Simulation summary

r²SCAN+U run on Ca2NiPtO6 [C2/m] finished: spin polarization at the Fermi level = 96 %
r²SCAN+U run on Y2CrRuO7 [Imma] finished: spin polarization at the Fermi level = 100 %
DFT-r2SCAN run on Sr6MgIn5 [Immm] finished: spin polarization at the Fermi level = -6 %
DFT-r2SCAN run on LaScGe3 [P63/mmc] finished: spin polarization at the Fermi level = -18 %
DFT-r2SCAN run on Ag6MoF12 [R-3] finished: spin polarization at the Fermi level = 93 %